MgIn<sub>2</sub>ZnF<sub>6</sub> [Fm-3m] by DFT-PBEsol => unit-cell volume 546.2 Å³, number of atoms in the cell 40, volume per atom 13.66 Å³
Sn3CGe2 [I-4m2] by DFT-PBE => conventional cell volume 300.6 Å³, number of atoms in the cell 12